## Hf₃Hg₂N₂ (R3̄m)
r2SCANh results
net spin moment: 0.00 Bohr magnetons per atom

## TlAgBi₂SnSe₂S₃ (R3m)
r2SCAN+rVV10 results
net spin moment: 0.00 Bohr magnetons per atom

## Ba3Ag3Au2 (Cmcm)
r²SCAN results
net spin moment: 0.00 Bohr magnetons per atom

## V₄ZnGa₃ (Pmna)
r²SCAN results
net spin moment: 0.06 Bohr magnetons per atom

## VSn₃ (I4/mmm)
GGA-PBEsol results
net spin moment: 0.71 Bohr magnetons per atom

## CsMnInI₄ (P2₁/m)
r2SCAN+U+rVV10 results
net spin moment: 0.00 Bohr magnetons per atom

## Zn2GeSe4 (I-42m)
r2SCAN+rVV10 results
net spin moment: 0.00 Bohr magnetons per atom

## Sc₇Au₂Te₂ (Imm2)
r²SCAN results
net spin moment: 0.00 Bohr magnetons per atom

## NdN (P63mc)
LDA results
remark: 4f moments left out
net spin moment: 0.00 Bohr magnetons per atom
expt.: NdN (NaCl type, Fm-3m): saturation moment per atom 1.55 μB (0 K)

## Fe2CoPt2Ni (P4mm)
HSE results
remark: doubtful: the cell isn't fully relaxed
net spin moment: 1.72 Bohr magnetons per atom

## SmS (samarium(II) sulfide) (Fm3̄m)
r²SCAN results
remark: 4f moments left out
net spin moment: 0.00 Bohr magnetons per atom

## MgNiPtZn (F4̄3m), lattice parameters set to MgIrPtZn values
SCAN results
remark: doubtful: the cells may be in different spin or electronic states, so their differences needn't come from the stated change
net spin moment: 0.09 Bohr magnetons per atom

## Ba₂GaSi (P2₁/m)
r²SCAN results
net spin moment: 0.16 Bohr magnetons per atom

## L21 Co₂TiSn
BEEF-vdW results
net spin moment: 0.50 Bohr magnetons per atom
expt.: saturation moment per atom 0.482 μB (at 4.2 or 5 K)

## Mn₂Co₃Ir (P3m1)
r²SCAN results
net spin moment: 2.30 Bohr magnetons per atom

## CsBaBi (Pnma)
r2SCAN+rVV10 results
net spin moment: 0.00 Bohr magnetons per atom

## YThO₂N (P3m1)
r²SCAN results
net spin moment: 0.00 Bohr magnetons per atom

## Sr5Cr5O14 (R-3m)
r2SCAN+U results
net spin moment: 0.00 Bohr magnetons per atom

## Gd₂La₂ON₃ (Pm)
HSE results
net spin moment: 1.77 Bohr magnetons per atom

## Nb₆Cr₈Co₈Ge₇ (Fm3̄m)
GGA-PBE results
net spin moment: 0.09 Bohr magnetons per atom

## ZrCoC (P-62m)
HSE results
net spin moment: 0.52 Bohr magnetons per atom

## Na₃TcO₄ (P2/c)
r²SCAN results
net spin moment: 0.25 Bohr magnetons per atom

## CoRh₂Se₆ (C2/m)
r²SCAN results
net spin moment: 0.00 Bohr magnetons per atom

## Hf3TiNi2 (Fd-3m)
r²SCAN results
net spin moment: 0.00 Bohr magnetons per atom